Calculated properties

orthorhombic TiFe₅ [No. 65] was studied in r²SCAN, where its interband ε2 (0.5 eV) equals 55, its interband ε2 (0.75 eV) equals 34, its interband ε2 (1 eV) equals 28, its interband ε2 (1.25 eV) equals 27, its interband ε2 (1.5 eV) equals 27 and its interband ε2 (2 eV) equals 23.
Within r2SCAN+rVV10, orthorhombic TeOF₂ [No. 29] is found to have a formation energy of -1.80 eV per atom.
Holes in orthorhombic NaNb₃O₈ [No. 72] was studied in HSE06 + SOC, where its Seebeck coefficient at 900 K (doping 1e+18 per cm³) equals 783 μV/K, its Seebeck coefficient at 900 K (doping 1e+19 per cm³) equals 584 μV/K, its Seebeck coefficient at 900 K (doping 1e+20 per cm³) equals 386 μV/K and its Seebeck coefficient at 900 K (doping 1e+21 per cm³) equals 188 μV/K.
orthorhombic MgScGaO₄ [No. 74] (at 600 K) was studied in r²SCAN, where its lattice thermal conductivity (a) equals 13 W/(m K), its lattice thermal conductivity (b) equals 13 W/(m K) and its lattice thermal conductivity (c) equals 12 W/(m K).
Within r2SCAN+rVV10, a tetragonal YSi₂ (001)/orthorhombic Sc₂S₃ (111) junction is found to have a shortest distance across of 2.24 Å and an interface dipole of -0.683 eV.
rhombohedral Ge₃N₄ [No. 166] was studied in r²SCAN, where its bulk modulus equals 97 GPa. Experiment gives Ge3N4 (γ, Fd-3m) a bulk modulus of 296 GPa.
Within PBEsol, the In_Zn defect in tetragonal Ni₆Zn₂N [No. 123] (1 in 8) is found to have a density of states within about 0.4 eV of the Fermi level of 0.745 states/eV per atom.
monoclinic Al₄AsSbBi₂ [No. 10] was studied in PBEsol, where its formation energy equals 0.04 eV per atom.
Within HSE06, monoclinic CeB₄O₆(OH)₂Cl [No. 9] is found to have a sizes of the largest moments within atomic spheres (Ce) of 0.95 μB.
Within r2SCAN + SOC, tetragonal HgGaAlTe₄ [No. 82] is found to have a valence split off energy of 0.82 eV, a valence spin splitting of 0.00 meV, a conduction spin splitting of 0.00 meV and a conduction spin splitting coefficient α of 0.23 eV Å.
tetragonal RuRh₈ [No. 139] was studied in r²SCAN, where its permittivity at 633 nm (ε1) equals -41 and its permittivity at 633 nm (ε2) equals 36.
tetragonal FeVAsO₆ [No. 102] was studied in r2SCAN+U, where its energy above hull equals 4 meV/atom and its density equals 5.26 g/cm³.